Computed values

Within HSE06, MgMn5Ti(PO4)6 in P1 is found to have a theoretical energy band gap of 1.63 eV.
Cs2Cr(SO4)2·6H2O in P21/c was studied in HSE06, where its theoretical energy band gap equals 3.97 eV.
Within PBEsol+DMFT, MnFe₃Pd₃Ni in Pmm2 (+0.8% (001) biaxial strain) is found to have a theoretical energy band gap of 0.00 eV.
AgBiSnSeS₂ in P3m1 was studied in HSE06, where its theoretical energy band gap equals 0.68 eV.